## Pm-3m ZrIr3(100) on I41/amd TiO2(112)
r²SCAN+rVV10 results
shortest nearest-neighbor distance across the interface: 1.98 Å
interface dipole: -0.99 eV

## Ca2Cu3Ga4Ni in P-4m2
r²SCAN results
plasma energy: 5.67 eV
rms electron group velocity at EF: 6.87 ×10⁵ m/s
ρλ: 11.1 ×10⁻¹⁶ Ω m²
minimum unscreened plasma frequency: 4.16 eV
ħω_p (max): 6.29 eV
resistivity–mean free path product along the best axis: 8.86 ×10⁻¹⁶ Ω m²

## Ni2NpO8Pd in Cmmm
r²SCAN+U results
closest Pd–O contact distance: 1.94 Å
closest Ni–O contact distance: 1.96 Å
closest Np–O contact distance: 1.99 Å

## Er2Se2Te in Immm
r²SCAN+rVV10 results
formation energy per atom: -1.99 eV per atom

## monolayer PdSe2 on Ag(100)
r²SCAN+rVV10 with HSE06 band edges results
remark: this method failed a lab check: a barrier's change between two contacts, against spectra
n-SBH: 0.647 eV
p-SBH: 1.60 eV

## Ge2Ta in I4/mmm
r²SCAN results
average vacancy-set energy: 2.74 eV

## glassy SiO2-La2O3 (molar ratio 88.9:11.1)
HSE06 results
remark: a learned potential made the glass
calculated energy gap including band tails: 5.698 eV

## hexagonal close-packed Xe
r²SCAN+rVV10 results
ratio of bulk modulus to shear modulus: 1.51
speed of longitudinal sound waves: 1.44 km s⁻¹
speed of sound (transverse waves): 0.86 km s⁻¹
average sound speed v_avg: 0.95 km s⁻¹
Debye temperature (ΘD): 73 K
κ_min: 0.12 W/(m K)
expt.: Xe (solid): Debye temperature 64 K (low temperature limit)